Simulation summary

1T-GeS2 (P-3m1) / r2SCAN-L / calculated band-gap energy 0.90 eV; vs experiment: GeS2 (amorphous): optical gap 3.07 eV (298 K, Tauc gap)
K6PaO6 (R-3) / r²SCAN / distance between the nearest protactinium and oxygen atoms 2.18 Å / distance between the nearest potassium and oxygen atoms 2.64 Å
Y2OTe2 (C2/m) / r2SCAN+rVV10 / mean Bader atomic volume of yttrium 15.0 Å^3 / mean Bader atomic volume of oxygen 13.9 Å^3 / mean Bader atomic volume of tellurium 39.1 Å^3
Sr2Ta2O7 (Fd-3m), electrons / HSE06 with spin–orbit coupling / S at carrier concentration 1e+18 cm⁻³ and T = 600 K -661 μV/K / S at carrier concentration 1e+19 cm⁻³ and T = 600 K -463 μV/K / S at carrier concentration 1e+20 cm⁻³ and T = 600 K -272 μV/K / S at carrier concentration 1e+21 cm⁻³ and T = 600 K -114 μV/K
Ra2LaRuO6 (Fm-3m) / r²SCAN / ΔE_hull 0.0 meV atom⁻¹ / cohesive energy 5.63 eV per atom / density 8.09 g/cm^3 / ΔHf (incl. SOC) -2.606 eV per atom
Cs3PrSm2Se6 (C2/m) / r2SCAN+rVV10 / electron DOS effective mass 1.2 mₑ / Nc at room temperature 3.3e+19 per cm³ / energy of the next conduction band above the lowest one 0.47 eV / hole effective mass mh* 0.82 mₑ / hole density-of-states effective mass 1.5 mₑ / 300 K effective density of valence-band states NV 4.7e+19 per cm³
V4Ni (C2/m), +1.5% biaxial strain in the (001) plane / r2SCAN+rVV10 / cell volume per atom 12.7 A^3/atom
Na2NiNpO6 (I4/mmm) / r2SCAN+U shifted to the HSE06 gap / ordinary refractive index at 589 nm 3.67 / nc(589 nm) 2.51
Im-3m Mo(110) on Pnma NiGe(101) / r2SCAN+rVV10 / W_sep 4.16 J/m2 / minimum interfacial distance 2.40 Å / work function difference (Mo minus NiGe) 0.0716 eV
IrPTe (P213), at 600 K / r²SCAN / third-order force as a percentage of the second-order force for classical thermal displacements 15 / Γ_4ph as a percentage of Γ_total for heat-carrying phonons 9 / percentage of lattice thermal conductivity from wave-like tunnelling 0.00
MnNi3Cu4 (C2/m) / r²SCAN / plasma frequency ωp 3.94 eV / square root of the mean-square Fermi velocity 3.61 ×10⁵ m/s / figure of merit ρ0λ 12.5 ×10⁻¹⁶ Ω m² / minimum unscreened plasma frequency 3.35 eV / maximum Drude plasma frequency 4.52 eV / ρλ product along the best axis 10.1 ×10⁻¹⁶ Ω m²
CrFeB2 (Amm2) / PBEsol+DMFT / long-time d-shell moment in the paramagnet (maximum over sites) 1.083 Bohr magnetons / largest equal-time local magnetic moment of any d shell 1.955 Bohr magnetons / ratio of the quasiparticle effective mass to the band mass 2.686